rhombohedral La₄Ti₃O₁₂(01-12) covered by tetragonal MnGa(101); r2SCAN+rVV10; shortest distance across: 1.94 Å
P63/mmc Cr2AlC(0001) on Pca21 HfO2(210); r2SCAN+rVV10; shortest distance across: 2.05 Å; interface dipole: 1.26 eV
cubic ZnSe(110) covered by SiO₂(100) [P4₁2₁2]; r2SCAN+rVV10; shortest distance across: 1.84 Å
I23 Bi12GeO20(100) on P3221 SiO2(01-11); r2SCAN+rVV10; shortest distance across: 1.62 Å
P63/mmc Cr2AlC(0001) on P4/mmm K2PdCl4(001); r2SCAN+rVV10; shortest distance across: 3.54 Å; interface dipole: 0.77 eV
cubic BaZrO₃(100) covered by TaN(11-20) [P-62m]; r2SCAN+rVV10; shortest distance across: 1.85 Å
hexagonal Nb₃Te₄(10-10) covered by cubic NbN(100); r2SCAN+rVV10; shortest distance across: 2.09 Å
P63/mmc Ta2AlC(0001) on P63/mmc MnTe(10-12), fit 2; r2SCAN+rVV10; shortest distance across: 2.74 Å; interface dipole: 1.26 eV
cubic GeTe(100) covered by cubic TiC(100); r2SCAN+rVV10; shortest distance across: 2.14 Å; interface dipole: 0.01 eV
tetragonal CoF₂(110) covered by hexagonal PtSb(10-11); r2SCAN+rVV10; shortest distance across: 2.43 Å; interface dipole: -1.06 eV
tetragonal Ba₂HfS₄(001) covered by cubic LaZn(110); r2SCAN+rVV10; shortest distance across: 2.44 Å; interface dipole: 0.709 eV
orthorhombic GeS(100) covered by W(110) [Im-3m], coincidence cell 2; r2SCAN+rVV10; shortest distance across: 2.38 Å; interface dipole: 1.05 eV
orthorhombic TlI(010) covered by tetragonal Ni₂B(110); r2SCAN+rVV10; shortest distance across: 2.52 Å; interface dipole: 1.13 eV
orthorhombic SrSi₆N₈(010) covered by cubic Cu(100); r2SCAN+rVV10; shortest distance across: 1.99 Å; interface dipole: -0.344 eV
cubic BAs(110) covered by orthorhombic TiB(210), coincidence cell 2; r2SCAN+rVV10; shortest distance across: 1.65 Å; interface dipole: -0.511 eV
SiC(110) [F-43m] covered by cubic Y₃Al₅O₁₂(110); r2SCAN+rVV10; shortest distance across: 1.61 Å
rhombohedral CaCN₂(01-12) covered by W(110) [Im-3m]; r2SCAN+rVV10; shortest distance across: 2.24 Å; interface dipole: 2.62 eV
cubic MgO(100) covered by tetragonal MnPt(001); r2SCAN+rVV10; shortest distance across: 2.23 Å; interface dipole: 3.08 eV
Pm-3m NiAl(110) on Pnma CaZrO3(001); r2SCAN+rVV10; shortest distance across: 1.81 Å; interface dipole: 1.65 eV
tetragonal Ba₂SnO₄(001) covered by cubic Cu₁₅Si₄(100); r2SCAN+rVV10; shortest distance across: 1.71 Å; interface dipole: 3.60 eV
orthorhombic SrY₂O₄(100) covered by tetragonal Ti₅Si₄(100); r2SCAN+rVV10; shortest distance across: 1.81 Å; interface dipole: 3.20 eV
tetragonal AlGaAs₂(112) [zincblende (110)] covered by cubic ZrRu(110); r2SCAN+rVV10; shortest distance across: 2.48 Å; interface dipole: -0.15 eV
orthorhombic SrN₆(011) covered by tetragonal WSi₂(101); r2SCAN+rVV10; shortest distance across: 2.12 Å; interface dipole: 1.31 eV
cubic GaP(110) covered by hexagonal YSi₂(10-10); r2SCAN+rVV10; shortest distance across: 2.31 Å; interface dipole: -0.156 eV